Simulation summary

compound & space group & method & result \\
\hline
TiGeO4 & F-43m & r²SCAN+rVV10 & unit cell volume 539.4 Å³; number of atoms in the cell 24 \\
IrPtSi2 (iridium platinum silicide) & P2_1/m, monoclinic & GGA-PBEsol & unit cell volume 115.7 Å³; number of atoms in the cell 8 \\
YAlO3 & R-3c & GGA-PBEsol & unit cell volume (hexagonal axes, Z = 6) 301.4 Å³ \\
CrRuRhSi (chromium ruthenium rhodium silicide) & F-43m, cubic & r²SCAN & unit cell volume 207.4 Å³; number of atoms in the cell 16 \\
LuFe2Si2 (lutetium iron silicide) & I4/mmm, tetragonal & r²SCAN & unit cell volume 149.6 Å³; number of atoms in the cell 10 \\
BrCl3Nb & C2/m, monoclinic & MACE-MPA-0+D3(BJ) (machine-learned potential) & unit cell volume (20 atoms) 538.9 Å³; volume per atom 26.95 Å³ \\
Li2Pd & P6/mmm & PET-OMat-S (machine-learned potential) & unit cell volume 42.09 Å³; number of formula units Z 1 \\
Ti7WN8 & Fm-3m & r²SCAN & unit cell volume 610.6 Å³; number of formula units Z 4; volume per atom 9.540 Å³ \\